{"compound": "intermetallic VFeCoNi", "space_group": "No. 47", "method": "r2SCAN", "number of electrons in occupied 3d states per Ni atom": 8.8, "centre of gravity of the occupied Ni 3d states with respect to the Fermi energy [eV]": -2.40}
{"compound": "intermetallic Hf₅TaFe₄", "space_group": "No. 123", "method": "r2SCAN", "⟨q_Bader⟩(Hf) [e]": 1.19, "⟨q_Bader⟩(Ta) [e]": -0.75, "⟨q_Bader⟩(Fe) [e]": -1.30}
{"compound": "sodium zinc orthosilicate", "space_group": "No. 7", "method": "r2SCAN", "me* [mₑ]": 0.44}
{"compound": "AmO₃H₃", "space_group": "No. 176", "method": "r2SCAN", "magnetic moment per atom [Bohr magnetons per atom]": 0.00}
{"compound": "rubidium radium fluoride (RbRaF₆)", "space_group": "No. 200", "system": "-1% axial strain in the [001] direction", "method": "r2SCAN+SOC", "volume per atom [Å3/atom]": 17.3}
{"compound": "intermetallic Ba₄Tb₈Rh₁₂Ir₁₁", "space_group": "No. 10", "method": "r2SCAN", "density [g/cm3]": 12.81, "energy relative to competing phases [meV/atom]": 37, "total DOS at the Fermi energy [per eV per atom]": 0.67}
{"compound": "Al3GaN2As2", "space_group": "Amm2", "method": "vdW-DF2", "volume per atom [Å3/atom]": 17.2}
{"compound": "K2InVCl6", "space_group": "P-1", "method": "HSE06", "highest V on-site moment magnitude within atom-centered spheres [Bohr magnetons]": 1.76}
{"compound": "barium hafnium iridium oxide (Ba₂HfIrO₆)", "space_group": "No. 225", "method": "r2SCAN", "volume per atom [Å3/atom]": 13.7}
{"compound": "HoMnO3", "space_group": "Pnma", "method": "r2SCAN+U", "total magnetic moment without the 4f contribution [μB per formula unit]": 4, "magnetization μ₀M without 4f moments [T]": 0.83}
{"compound": "intermetallic MgZnGa₂", "space_group": "No. 123", "method": "r2SCAN", "volume per atom [Å3/atom]": 16.9}
{"compound": "sodium plutonium chloride (NaPu₄Cl₁₀)", "space_group": "No. 87", "method": "r2SCAN+U", "Vzz(Na) [×10²¹ V/m²]": -0.04}
{"compound": "barium strontium tin nitride (BaSrSn₂N₄)", "space_group": "No. 82", "system": "+0.5% axial strain in the [110] direction", "method": "DSH+SOC", "theoretical lowest direct bandgap [eV]": 2.684}
{"compound": "lead tin fluoride (Pb₂SnF₈)", "space_group": "No. 12", "method": "HSE06", "theoretical electronic band gap [eV]": 5.44}
{"compound": "potassium palladium vanadium selenide (K₂PdVSe₄)", "space_group": "No. 70", "method": "r2SCAN+rVV10", "bulk resistivity times mean free path along the axis where the product is largest [×10⁻¹⁶ Ω m²]": 86.8}
{"compound": "intermetallic Hf₂Ga₂Al", "space_group": "No. 127", "system": "neutral Al vacancy (VAl), 40-atom supercell, referenced to the pure elements", "method": "r2SCAN+D3(BJ)+SOC", "remark": "doubtful: it includes the strain energy of another functional's geometry", "energy of formation [eV]": 2.13}
{"compound": "thallium niobium selenide (Tl₃NbSe₄)", "space_group": "No. 217", "method": "r2SCAN", "powder SHG coefficient [pm/V]": 15.5, "maximum SHG coefficient d for parallel pump and harmonic polarizations [pm/V]": 21.2, "n": 2.769, "Miller's delta [pm/V]": 0.052}
{"compound": "intermetallic Rb₂SnBi", "space_group": "No. 57", "method": "r2SCAN+rVV10", "⟨q_Bader⟩(Rb) [e]": 0.71, "⟨q_Bader⟩(Sn) [e]": -0.34, "⟨q_Bader⟩(Bi) [e]": -1.08}
{"compound": "Y₂Sr₃Ge₃O₁₂ garnet", "method": "r2SCAN", "Vzz(Sr) [×10²¹ V/m²]": -7.71, "quadrupole asymmetry parameter for strontium": 0.57, "magnitude of CQ(Sr) [MHz]": 56.9, "Sr NQR frequency ν_NQR (highest line) [MHz]": 9.22, "Vzz(Y) [×10²¹ V/m²]": 5.21, "quadrupole asymmetry parameter for yttrium": 0.00}
{"compound": "intermetallic Mg₂Tl", "space_group": "No. 189", "method": "r2SCAN", "bulk resistivity times mean free path along the axis where the product is largest [×10⁻¹⁶ Ω m²]": 21.9}
{"compound": "KRbSeO₃", "space_group": "No. 164", "system": "O-site N (NO)", "method": "r2SCAN", "HR factor of the defect": 13.4, "RT width of the acceptor PL band [eV]": 0.54}
{"compound": "amorphous Zn53Hf17Sn16In14 oxide", "method": "r2SCAN+rVV10", "remark": "a learned potential made the glass", "harmonic cV at 500 K [J g⁻¹ K⁻¹]": 0.444, "harmonic cV at 600 K [J g⁻¹ K⁻¹]": 0.457}
{"compound": "MoTc2Si", "space_group": "P4/mmm", "method": "PBEsol", "bulk modulus K [GPa]": 289}
{"compound": "intermetallic CeAuSn", "space_group": "No. 186", "method": "r2SCAN", "me* [mₑ]": 0.88}
{"compound": "silver copper vanadium selenide (AgCu₂VSe₄)", "space_group": "No. 111", "method": "r2SCAN", "phonon frequency ω of the mode with the highest Raman intensity [cm^-1]": 225, "percentage of the total Raman spectral area in the strongest line": 48, "scattering efficiency of the most intense Raman band [×10⁻⁹ per cm per sr]": 4200, "total Raman efficiency S_tot [×10⁻⁹ per cm per sr]": 8800, "mean ε∞": 7.12}
{"compound": "intermetallic NiAuZn", "space_group": "No. 107", "method": "r2SCAN", "DOS at the Fermi level [per eV per atom]": 0.37}
{"compound": "C16H8Br2F4N2", "space_group": "P-1", "method": "r2SCAN+rVV10", "E_hull [meV/atom]": 350, "atomization energy per atom [eV per atom]": 5.14, "density [g/cm3]": 2.03}
{"compound": "intermetallic Nb₂W₃Mo₄", "space_group": "No. 164", "method": "r2SCAN+DMFT at 600 K with a fixed double counting", "magnetic-ion share of the DMFT DOS at the gap edge where that share is smaller (0 if gapless or if a wide band sets the gap) [%]": 0.00}
{"compound": "γ-sodium hexafluorozirconate(IV)", "method": "r2SCAN", "energy separation ΔE to the next valence band [eV]": 0.00}
{"compound": "vanadium ruthenium phosphide (VRu₂P)", "space_group": "No. 63", "method": "r2SCAN", "DOS at the Fermi level [per eV per atom]": 0.59}
{"compound": "β-trisilicon tetranitride", "system": "O interstitial next to Si-site Hf (Oᵢ–Hf_Si)", "method": "PBE0", "remark": "the host may rearrange around O_i(-2)", "binding energy Eb (Hf_Si (q = 0) + Oᵢ (q = -2) ⇌ (Hf_Si–Oᵢ) (q = -2), > 0 is attractive) [eV]": 1.29}
{"compound": "zirconium silicide (Zr₅Si₃)", "space_group": "No. 69", "system": "Si-site Ga (GaSi) (9-fold site), 1 in every 12 substituted", "method": "PET-OMat-S (machine-learned potential)", "energy of substitution [eV]": 1.06}